First-principles data

## NbHf7Si8 (space group No. 47)
PET-OMAD-S (machine-learned potential) results
conventional cell volume: 271.8 Å³
number of atoms in the cell: 16
volume per atom: 16.99 Å³

## La17CrSn6O36 (space group No. 1)
DFT-r2SCAN results
conventional cell volume (60 atoms): 1031 Å³
volume per atom: 17.19 Å³

## Hf3CSe3 (space group No. 11)
DFT-r2SCAN results
cell volume: 271.9 Å³
number of formula units Z: 2

## SnSiC4P8 (space group P-43m)
DFT-r2SCAN results
unit cell volume: 835.4 Å³
number of formula units Z: 1

## WMoS3Se (space group P3m1)
PBE+D3(BJ) results
volume of the conventional unit cell (6 atoms): 107.5 Å³

## KScTe2 (space group No. 166)
DFT-PBE results
unit-cell volume (hexagonal axes, Z = 3): 396.1 Å³

## Hg3IBr5 (space group No. 36)
r2SCAN+rVV10 results
unit-cell volume: 1186 Å³
number of atoms in the cell: 36

## Pt2Si (space group P-62m)
DFT-r2SCAN results
volume of the unit cell (9 atoms): 131.0 Å³

## B2NSb (space group No. 164)
rVV10 results
conventional cell volume: 106.5 Å³
number of formula units Z: 2
volume per atom: 13.31 Å³

## lucabindiite (KAs4O6Cl)
optB86b-vdW results
cell volume V (Z = 1): 212.2 Å³

## YIrC2 (space group No. 38)
DFT-PBEsol results
unit cell volume: 105.6 Å³
number of formula units Z: 2

## ZnAl2O4 spinel (space group Fd-3m)
PET-OMAD-S (machine-learned potential) results
unit cell volume (56 atoms): 530.8 Å³
volume per atom: 9.479 Å³